Computed values

| crystal | symmetry | theory | result |
|---|---|---|---|
| Zr2Zn2In | Cmmm | r2SCAN meta-GGA | mass density 7.53 g cm⁻³; energy above the convex hull of competing phases -15 meV atom⁻¹; cohesive energy of the solid 3.76 eV per atom; DOS at EF 0.45 per eV per atom |
| Li2HgSiSe2Te2 | Fmm2 | HSE06 hybrid DFT | min. optical phonon freq. at Γ (imag. as negative) 25.42 cm⁻¹ |
| TiMo2NiP4 | P-3m1 | r2SCAN meta-GGA | real part of the relative permittivity at 633 nm 9.9; imaginary part of the dielectric function at 633 nm 17 |
| Mg5Au4Ga4 | I4/m | r2SCAN meta-GGA | principal EFG component Vzz at the Ga site 4.33 ×10²¹ V/m²; η of the EFG at Ga 0.31; size of the Ga NMR quadrupolar coupling CQ 17.9 MHz; frequency of the uppermost Ga NQR line 9.09 MHz |
| CuAu14In | Amm2 | r2SCAN meta-GGA | N(EF) including spin-orbit coupling 0.32 per eV per atom |
| SrCa2In2N4 | C2/c | r2SCAN meta-GGA | V/N 16.4 A^3/atom |
| ordered HgS0.5Se0.5 | P3m1 | r2SCAN meta-GGA | V/N 27.9 A^3/atom |
| CuScOS | P4/nmm | r2SCAN shifted to the HSE06 gap | long-wavelength refractive index 2.67; high-frequency dielectric constant 7.14; optical constant n at 589 nm 2.88; Δn (long-wavelength limit) 0.064; Δn(589 nm) 0.082; E_onset (direct absorption, α = 1/μm) 2.70 eV |
| B2 FeCo | Pm-3m | r2SCAN meta-GGA | interband part of Im ε(ω) at a photon energy of 0.5 eV 7.4; interband part of Im ε(ω) at a photon energy of 0.75 eV 3.3; interband part of Im ε(ω) at a photon energy of 1 eV 7.4; interband part of Im ε(ω) at a photon energy of 1.25 eV 27; interband part of Im ε(ω) at a photon energy of 1.5 eV 18; interband part of Im ε(ω) at a photon energy of 2 eV 18 |
| Al2(CN2)3 | R-3c | r2SCAN+rVV10 | formation enthalpy -0.57 eV per atom |
| Cs2Mo6Se3S3 | P-6 | r2SCAN+rVV10 | net magnetic moment μ 0.00 μB/atom |
| BaAgAu2In | I-4m2 | r2SCAN meta-GGA | ⟨ε2^inter⟩ (800–2500 nm) 36 |